Computed values

With r2SCAN+rVV10, we obtain for amorphous HfO₂–La₂O₃–Y₂O₃ (90.1 mol% HfO₂, 6.6 mol% La₂O₃, 3.3 mol% Y₂O₃) (remark: a learned potential made the glass) a density of 8.863 g/cm³, a Young's modulus of 132.798 GPa, a mean coordination of the cations of 6.598, a mean bond length of 2.177 Å and a formation energy of -3.763 eV/atom.

Calculations on Bi₂Ag₂La in P4/nmm, #129 with r2SCAN+rVV10 yield a density of 9.44 g/cm³, an energy above competing phases of 231 meV/atom, a cohesive energy of 3.46 eV/atom and a states at Fermi level of 0.39 per eV per atom.

Calculations on Al₂KSbO₆ in Cmcm, #63 with r²SCAN yield a density of 3.60 g/cm³, an energy above competing phases of 55 meV/atom and a cohesive energy of 5.25 eV/atom.

Calculations on amorphous SiO₂–MgO–P₂O₅ (86.6 mol% SiO₂, 10.3 mol% MgO, 3.1 mol% P₂O₅) with r2SCAN+rVV10 (remark: a learned potential made the glass) yield a density of 2.32 g/cm³.

Calculations on ordered Mg₀.₅Cd₀.₅Te in P4̄m2, #115 with r2SCAN+rVV10 yield a density of 4.79 g/cm³, an energy above competing phases of 3 meV/atom and a cohesive energy of 2.79 eV/atom.

Calculations on amorphous SiO₂–B₂O₃ (72.6 mol% SiO₂, 27.4 mol% B₂O₃) with r2SCAN+rVV10 (remark: a learned potential made the glass) yield a density of 2.032 g/cm³, a Young's modulus of 43.535 GPa, a mean coordination of the cations of 3.559, a mean bond length of 1.527 Å and a formation energy of -2.793 eV/atom.

Calculations on Ru₂NiCuO₆ in R3, #146 with r2SCAN+U yield a density of 6.85 g/cm³, an energy above competing phases of 113 meV/atom and a states at Fermi level of 0.37 per eV per atom.

With r²SCAN, we obtain for In4N2PSb in P3m1 a density of 6.024 g/cm³, a mean distance to the nearest neighbour of 2.341 Å, a lattice constant a of 3.904 Å, a lattice constant c of 13.37 Å and a mean distance from the Sb site to its 4 nearest neighbours of 2.800 Å.

Calculations on Co2Zn2N in P4/mmm with r²SCAN yield a density of 7.89 g/cm³, an energy above competing phases of 213 meV/atom, a cohesive energy of 3.28 eV/atom and a states at Fermi level of 0.49 per eV per atom.

Calculations on Ga₂Sc₇Te₂ in Imm2, #44 with r²SCAN yield a density of 4.70 g/cm³.

With r²SCAN, we obtain for Pt₂B in P6₃/mmc, #194 a density of 17.4 g/cm³.

With r²SCAN, we obtain for CuCo₆Y₁₂ in Im3̄, #204 a density of 5.48 g/cm³, an energy above competing phases of 63 meV/atom, a cohesive energy of 4.34 eV/atom and a states at Fermi level of 0.71 per eV per atom.

Calculations on Sn₂CdAs₂ in R3̄m, #166 with r2SCAN+rVV10 yield a density of 6.85 g/cm³, an energy above competing phases of 40 meV/atom, a cohesive energy of 2.98 eV/atom and a states at Fermi level of 0.26 per eV per atom.

Calculations on amorphous Ge₂₃Sb₂₀Te₁₉S₃₈ (at.%) with r2SCAN+rVV10 (remark: a learned potential made the glass) yield a density of 4.416 g/cm³, a Young's modulus of 22.434 GPa, a mean coordination of 2.700, a mean bond length of 2.515 Å and a formation energy of -0.130 eV/atom.

Calculations on C₂₂H₃ in P1̄, #2 with r2SCAN+rVV10 yield a density of 2.17 g/cm³ and an energy above competing phases of 38 meV/atom.

With r2SCAN+rVV10, we obtain for SnGa₂Se₄ in Cccm, #66 a density of 5.37 g/cm³.

With PBEsol, we obtain for rock-salt CaTe in Fm3̄m, #225 ((001) in-plane biaxial strain of -3.6%) a density of 4.743 g/cm³, a mean distance to the nearest neighbour of 3.036 Å, a shortest distance from Te to its first shell of neighbours of 3.036 Å, a longest distance from Te to its first shell of neighbours of 3.184 Å and a strain normal to the (001) plane of 1.077 %. Measurements on unstrained CaTe (B1, Fm-3m) find a density of 4.33 g/cm³.

With r²SCAN, we obtain for Y2Ru3Au in R-3m a density of 10.26 g/cm³, a mean distance to the nearest neighbour of 2.809 Å, a lattice constant a of 5.280 Å, a lattice constant c of 13.64 Å and a mean distance from the Au site to its 6 nearest neighbours of 2.737 Å.

With r2SCAN+U+rVV10, we obtain for V3OF11 in P-1 a density of 3.45 g/cm³.

With r²SCAN, we obtain for FeNb₃Ti₂ in R3̄m, #166 a density of 7.009 g/cm³, a mean distance to the nearest neighbour of 2.620 Å, a lattice constant a of 5.519 Å, a lattice constant c of 11.60 Å and a mean distance from Nb to its 12 nearest neighbours of 2.858 Å.

With r²SCAN, we obtain for CuSc₂N in P4/nmm, #129 a density of 4.92 g/cm³, an energy above competing phases of 37 meV/atom, a cohesive energy of 5.37 eV/atom and a states at Fermi level of 0.30 per eV per atom.

Calculations on Mg₄Th₂Na₂KP₄N₂Cl in I4/mmm, #139 with r2SCAN+rVV10 yield a density of 4.13 g/cm³ and a cohesive energy of 4.31 eV/atom.

With a learned potential, we obtain for amorphous Ge₁₄As₄₁Se₄₅ (at.%) a density of 4.275 g/cm³, a number density of 33.689 atoms/nm³ and a mean coordination of 2.707.

Calculations on amorphous As26Se74 with a learned potential yield a density of 4.210 g/cm³, a number density of 32.540 atoms/nm³ and a mean coordination of 2.262.

Calculations on amorphous Fe₅₉Sc₁₂B₂₉ (at.%) with r²SCAN (remark: a learned potential made the glass) yield a density of 6.205 g/cm³ and a formation energy of -0.082 eV/atom.

With HSE06, we obtain for ordered CuBS₁.₅Se₀.₅ in Pc, #7 a density of 4.543 g/cm³, a mean distance to the nearest neighbour of 2.034 Å, a lattice constant a of 5.763 Å, a lattice constant b of 7.223 Å, a lattice constant c of 5.839 Å and a β of the conventional cell of 103.1 °.

With r2SCAN+rVV10, we obtain for C₁₀H₈AgClN₂ in C2/c, #15 a density of 2.23 g/cm³.

Calculations on SnMn₃ in Pm3̄m, #221 with r²SCAN (remark: not the ground state) yield a density of 7.075 g/cm³, a mean distance to the nearest neighbour of 2.865 Å, a lattice constant a of 4.052 Å and a mean distance from the Sn site to its 12 nearest neighbours of 2.865 Å.

With r²SCAN, we obtain for MoTi₂C₃ in Pnma, #62 a density of 6.21 g/cm³, an energy above competing phases of 78 meV/atom, a cohesive energy of 6.99 eV/atom and a states at Fermi level of 0.28 per eV per atom.

With r²SCAN, we obtain for HgIn4As4Te in R3m a density of 6.058 g/cm³, a mean distance to the nearest neighbour of 2.656 Å, a lattice constant a of 4.366 Å, a lattice constant c of 54.16 Å and a mean distance from the Te site to its 4 nearest neighbours of 2.836 Å.

With r²SCAN, we obtain for AgZn4Al2 in R-3m a density of 6.30 g/cm³.

With r²SCAN, we obtain for Nb₃Ti₂C in P2₁/m, #11 (nonmagnetic calculation) a density of 6.90 g/cm³, a cohesive energy of 6.39 eV/atom and a states at Fermi level of 1.015 per eV per atom.